DFT results

Formula & Space group & System & Method & Remark & Result \\
\hline
Ba$_2$Mg(BO$_3$)$_2$ & R$\bar{3}$m & Mg-on-Ba antisite ($\mathrm{Mg_{Ba}}$) & r²SCAN with HSE06 band edges & - & transition level above valence band (+1/0) 0.88 eV; transition level below conduction band (+1/0) 5.73 eV; transition level above valence band (0/-1) 4.72 eV; transition level below conduction band (0/-1) 1.89 eV; transition level above valence band (-1/-2) 5.55 eV; transition level below conduction band (-1/-2) 1.06 eV \\
orthorhombic antiperovskite Sr$_3$SiO & - & O monovacancy ($\mathrm{V_{O}}$) & r²SCAN+rVV10 with HSE06 band edges & further charges may be stable & transition level above valence band (+1/0) 0.47 eV; transition level below conduction band (+1/0) 0.23 eV \\
LiAlSi$_2$O$_6$ & C2/c & Al monovacancy ($\mathrm{V_{Al}}$) & HSE06 hybrid DFT & - & transition level above valence band (-2/-3) 2.61 eV; transition level below conduction band (-2/-3) 4.93 eV \\
Mg$_4$ZnSe$_5$ & R3m & H at an interstitial site ($\mathrm{H_{i}}$) & r²SCAN+rVV10 with HSE06 band edges & - & transition level above valence band (+1/-1) 1.60 eV; transition level below conduction band (+1/-1) 1.45 eV \\
BaAl$_4$S$_7$ & Pmn2$_1$ & S monovacancy ($\mathrm{V_{S}}$), Wyck. 2a, frac. coords. 0 0.86 0.52 & HSE06 hybrid DFT & further charges may be stable & transition level above valence band (+2/0) 1.68 eV; transition level below conduction band (+2/0) 2.47 eV \\
HgZnSe2 & Pna21 & Se on Hg's site & HSE06 hybrid DFT & - & transition level above valence band (+2/+1) 0.13 eV; transition level below conduction band (+2/+1) 0.94 eV; transition level above valence band (+1/0) 0.21 eV; transition level below conduction band (+1/0) 0.86 eV \\
Mo$_2$Se$_3$S & P3m1 & Mo monovacancy ($\mathrm{V_{Mo}}$), Wyckoff position 1b at (1/3, 2/3, 0.49) & r²SCAN+rVV10 with HSE06 band edges & - & transition level above valence band (+1/0) 0.15 eV; transition level below conduction band (+1/0) 1.07 eV; transition level above valence band (0/-1) 0.53 eV; transition level below conduction band (0/-1) 0.68 eV; transition level above valence band (-1/-2) 1.02 eV; transition level below conduction band (-1/-2) 0.20 eV \\
Ba$_2$VN$_3$ & Cmce & N monovacancy ($\mathrm{v_{N}}$), 8f site at (0, 0.1, 0.37) & HSE06 hybrid DFT & further charges may be stable & transition level above valence band (+2/+1) 0.90 eV; transition level below conduction band (+2/+1) 1.50 eV; transition level above valence band (+1/0) 2.38 eV; transition level below conduction band (+1/0) 0.02 eV \\
GaAl$_3$N$_4$ & Pmn2$_1$ & Al-site Si ($\mathrm{Si_{Al}}$), Wyck. 2a, frac. coords. 0 0.83 0.5 & HSE06 hybrid DFT & - & transition level above valence band (+1/0) 4.91 eV; transition level below conduction band (+1/0) 0.06 eV \\
BiSb$_3$Te$_6$ & P2$_1$/m & Sb monovacancy ($\mathrm{V_{Sb}}$), Wyckoff 2e, x = 0.58, y = 0.25, z = 0.64 & HSE06 hybrid DFT & further charges may be stable & transition level above valence band (+1/-3) 0.12 eV; transition level below conduction band (+1/-3) 0.49 eV \\
Y$_3$O$_4$Br & Cmcm & Br-site Se ($\mathrm{Se_{Br}}$) & HSE06 hybrid DFT & - & transition level above valence band (+1/0) 0.66 eV; transition level below conduction band (+1/0) 5.12 eV; transition level above valence band (0/-1) 1.97 eV; transition level below conduction band (0/-1) 3.80 eV \\
PZT 20/80 (Pb$_5$ZrTi$_4$O$_{15}$) & Cmm2 & Ti monovacancy ($\mathrm{V_{Ti}}$), Wyckoff 4e, x = 0, y = 0.3, z = 0.45 & r²SCAN with HSE06 band edges & further charges may be stable & transition level above valence band (+1/0) 0.35 eV; transition level below conduction band (+1/0) 2.86 eV; transition level above valence band (0/-4) 0.56 eV; transition level below conduction band (0/-4) 2.65 eV \\
Cs$_4$Mg$_3$H$_{10}$ & Cmce & interstitial Mg ($\mathrm{Mg_{i}}$) & HSE06 hybrid DFT & further charges may be stable & transition level above valence band (+2/+1) 2.54 eV; transition level below conduction band (+2/+1) 1.73 eV; transition level above valence band (+1/0) 2.95 eV; transition level below conduction band (+1/0) 1.32 eV \\
amorphous LaAlO3 & - & electrons trapped by the film itself, mean over sites & HSE06 hybrid DFT & this method failed its lab check; a learned potential made the glass; often metastable & transition level above valence band (-1/-2) 5.10 eV; transition level below conduction band (-1/-2) 0.17 eV \\
melt-quenched amorphous In$_2$O$_3$ & - & Cu at an interstitial site ($\mathrm{Cu_{i}}$), ⟨…⟩ over sites & HSE06 hybrid DFT & this method failed its lab check; a learned potential made the glass; often metastable & transition level above valence band (+2/+1) 2.11 eV; transition level below conduction band (+2/+1) 0.01 eV \\
Na3SmBr6 & R-3 & Hf on Sm's site & HSE06 hybrid DFT & 4f levels left out & transition level above valence band (+1/0) 3.92 eV; transition level below conduction band (+1/0) 1.67 eV; transition level above valence band (0/-1) 5.45 eV; transition level below conduction band (0/-1) 0.13 eV \\
I-copper tungsten sulfide & - & S-site Cl ($\mathrm{Cl_{S}}$) & HSE06 hybrid DFT & - & transition level above valence band (+1/0) 1.28 eV; transition level below conduction band (+1/0) 1.05 eV \\
wurtzite gallium nitride & P6$_3$mc & Sc–Be defect pair ($\mathrm{Sc_{Ga}}$–$\mathrm{Be_{i}}$) & r2SCAN meta-GGA & at or just beyond a band edge in HSE06 & transition level above valence band (+2/+1) 2.69 eV \\
4H-SiC & P63mc & Mg on Si's site next to a vacancy of Si & HSE06 hybrid DFT & Mg_Si–v_Si(-3) can rearrange into a lower defect; Mg_Si–v_Si(-4) may not be converged; Mg_Si–v_Si can rearrange into a lower defect & transition level above valence band (-3/-4) 3.00 eV; transition level below conduction band (-3/-4) 0.14 eV \\
triclinic silver dimolybdate & - & O-site S ($\mathrm{S_{O}}$), 2i site at (0.14, 0.75, 0.84) & r²SCAN with HSE06 band edges & further charges may be stable & transition level above valence band (+4/+3) 0.25 eV; transition level below conduction band (+4/+3) 2.83 eV; transition level above valence band (+3/+2) 0.36 eV; transition level below conduction band (+3/+2) 2.73 eV; transition level above valence band (+2/+1) 0.67 eV; transition level below conduction band (+2/+1) 2.42 eV \\
SnHgCu₂SeS₃ & Cm, monoclinic & Hᵢ & HSE06 hybrid DFT & - & transition level above valence band (+1/0) 0.62 eV; transition level below conduction band (+1/0) 0.00 eV \\
melt-quenched amorphous Hf$_2$Si$_2$N$_2$O$_5$ & - & H at an interstitial site ($\mathrm{H_{i}}$), ⟨…⟩ over sites & HSE06 hybrid DFT & this method failed its lab check in oxides; a learned potential made the glass & transition level above valence band (+1/-1) 2.90 eV; transition level below conduction band (+1/-1) 1.49 eV \\
tin disulfide (SnS$_2$) & R$\bar{3}$m & Sn monovacancy ($\mathrm{V_{Sn}}$), crystallographic site 6c, frac. coords. [0, 0, 0.44] & r²SCAN+rVV10 with HSE06 band edges & - & transition level above valence band (+1/0) 0.95 eV; transition level below conduction band (+1/0) 1.32 eV; transition level above valence band (0/-4) 2.04 eV; transition level below conduction band (0/-4) 0.22 eV \\
polar orthorhombic zirconia & - & Zr-site Er ($\mathrm{Er_{Zr}}$) & r²SCAN with HSE06 band edges & 4f levels left out & transition level above valence band (+1/0) 0.73 eV; transition level below conduction band (+1/0) 4.76 eV; transition level above valence band (0/-1) 0.74 eV; transition level below conduction band (0/-1) 4.76 eV \\